{"formula": "L12 FePd3", "case": "point defect H_i", "xc": "DFT (r2SCAN)", "remark": "in a cell of 8 atoms", "binding energy of a single interstitial H atom [eV]": -0.07, "V(host + one H atom) − V(host) [Å3]": 4.6}
{"formula": "TbNi4Cu", "sg": "Cmmm", "case": "interstitial H", "xc": "DFT (r2SCAN)", "remark": "4f moments left out", "binding energy of a single interstitial H atom [eV]": 0.14, "V(host + one H atom) − V(host) [Å3]": 2.7, "net cell magnetic moment change ΔM for one added H atom [Bohr magnetons]": -0.66}
{"formula": "NbMo3B5", "sg": "Cmcm", "case": "point defect H_i", "xc": "DFT (r2SCAN)", "binding energy of a single interstitial H atom [eV]": -1.28, "V(host + one H atom) − V(host) [Å3]": 2.8, "net cell magnetic moment change ΔM for one added H atom [Bohr magnetons]": 0.00}
{"formula": "Y10Pt5Bi", "sg": "I422", "case": "point defect H_i", "xc": "DFT (r2SCAN)", "binding energy of a single interstitial H atom [eV]": 1.18, "V(host + one H atom) − V(host) [Å3]": 0.0, "net cell magnetic moment change ΔM for one added H atom [Bohr magnetons]": 0.68}
{"formula": "LuIn3", "sg": "Pm-3m", "case": "point defect H_i", "xc": "MS2", "remark": "in a cell of 8 atoms", "binding energy of a single interstitial H atom [eV]": -0.64, "V(host + one H atom) − V(host) [Å3]": 5.7}